Calculations on SrZr3Sb4 (Fmmm) with r²SCAN yield a volume of the conventional unit cell of 1730 Å³ and a number of formula units Z of 8.

Calculations on tin(II) oxide (Pca2$_1$) with LDA yield a volume of the conventional unit cell of 144.3 Å³ and a number of formula units Z of 4.

With r²SCANh, we obtain for LuVO3 (Pnma) a volume of the conventional unit cell (20 atoms) of 217.4 Å³.

With r²SCAN+rVV10, we obtain for PdBr$_2$F (C2) a volume of the conventional unit cell (16 atoms) of 382.2 Å³ and a volume per atom of 23.89 Å³.

Calculations on Ca2YSe3 (C2/m) with HSE06 yield a volume of the conventional unit cell (Z = 2) of 301.0 Å³.

Calculations on La$_4$SeS$_3$O$_4$ (Cm) with GGA-PBEsol yield a volume of the conventional unit cell (Z = 2) of 460.8 Å³.

With r²SCAN, we obtain for Sc$_3$MgCu$_4$ (P4/mmm) a volume of the conventional unit cell of 132.7 Å³, a number of formula units Z of 1 and a volume per atom of 16.59 Å³.

With SevenNet-0 (machine-learned potential), we obtain for LiMnCl3 (R-3) a volume of the conventional unit cell (hexagonal axes) of 634.3 Å³, a number of formula units Z of 6 and a volume per atom of 21.14 Å³.

With r²SCAN, we obtain for IrSi$_3$As$_3$ (P1) a volume of the conventional unit cell of 130.5 Å³ and a number of atoms in the cell of 7.

Calculations on rhombohedral Bi2Se3 (R-3m) with r²SCAN+D3(BJ) yield a volume of the conventional unit cell (hexagonal axes, Z = 3) of 435.0 Å³.

With r²SCAN, we obtain for NiSn (Pm-3m) a volume of the conventional unit cell (2 atoms) of 31.70 Å³ and a volume per atom of 15.85 Å³.

Calculations on CdPdF$_6$ (R-3) with GGA-PBE yield a volume of the conventional unit cell (hexagonal axes, 24 atoms) of 356.5 Å³.

With r²SCAN, we obtain for Ca3NiZn (C2/m) a volume of the conventional unit cell (20 atoms) of 529.6 Å³ and a volume per atom of 26.48 Å³.

With SevenNet-l3i5 (machine-learned potential), we obtain for zinc telluride (P3m1) a volume of the conventional unit cell of 473.7 Å³, a number of atoms in the cell of 16 and a volume per atom of 29.60 Å³.

With GGA-PBE, we obtain for BaHfN$_2$ (P4/nmm) a volume of the conventional unit cell (Z = 2) of 145.3 Å³ and a volume per atom of 18.16 Å³.

With OFR2, we obtain for Al3PAs2 (P-3m1) a volume of the conventional unit cell (Z = 1) of 104.3 Å³ and a volume per atom of 17.39 Å³.

Calculations on ZrTa$_3$ (Fm-3m) with SevenNet-l3i5 (machine-learned potential) yield a volume of the conventional unit cell (16 atoms) of 310.6 Å³.

With r²SCAN+rVV10, we obtain for C$_{28}$H$_{28}$Br$_2$Cd$_2$N$_4$O$_{10}$ (P-1) a volume of the conventional unit cell of 788.8 Å³ and a number of formula units Z of 1.

Calculations on Ga$_3$AlP$_2$Sb$_2$ (Cm) with GGA-PBE yield a volume of the conventional unit cell of 402.3 Å³ and a number of formula units Z of 2.

With GGA-PBEsol, we obtain for NbNi2Se3 (P21/m) a volume of the conventional unit cell (Z = 2) of 228.2 Å³ and a volume per atom of 19.02 Å³.

With r²SCAN, we obtain for Ca$_2$NbIr$_3$ (P6$_3$/mmc) a volume of the conventional unit cell of 223.2 Å³ and a number of formula units Z of 2.

Calculations on Ga$_2$AlSb$_3$ (P6$_3$mc) with GGA-PBEsol yield a volume of the conventional unit cell (12 atoms) of 345.8 Å³.

Calculations on AlN (Fm-3m) with LAK yield a volume of the conventional unit cell (8 atoms) of 65.90 Å³.

Calculations on HfCrAs (P-62m) with HSE03 yield a volume of the conventional unit cell of 137.9 Å³ and a number of atoms in the cell of 9.

Calculations on HfTiPdCu (P4mm) with PET-OMat-S (machine-learned potential) yield a volume of the conventional unit cell of 65.32 Å³, a number of formula units Z of 1 and a volume per atom of 16.33 Å³.

With HSE06, we obtain for BaAgBiSe$_3$ (P2$_1$/c) a volume of the conventional unit cell (Z = 4) of 688.1 Å³.

With r²SCAN, we obtain for PbSb2O6-type strontium metaantimonate a volume of the conventional unit cell of 130.9 Å³ and a number of formula units Z of 1.

Calculations on hexagonal barium aluminum oxide (P6$_3$) with r²SCAN yield a volume of the conventional unit cell of 832.2 Å³, a number of atoms in the cell of 56 and a volume per atom of 14.86 Å³.

Calculations on Ti$_2$V$_3$C$_4$ (C2/m) with GFN1-xTB (tight binding) yield a volume of the conventional unit cell of 174.7 Å³ and a number of atoms in the cell of 18.

Calculations on Lu$_2$MgBi$_3$ (P6$_3$/mcm) with r²SCAN yield a volume of the conventional unit cell of 358.6 Å³ and a number of atoms in the cell of 12.

Calculations on bcc elemental sodium with WC yield a volume of the conventional unit cell of 73.92 Å³ and a number of atoms in the cell of 2.

With SevenNet-0 (machine-learned potential), we obtain for BaNi2Ga5 (Immm) a volume of the conventional unit cell of 298.9 Å³, a number of formula units Z of 2 and a volume per atom of 18.68 Å³.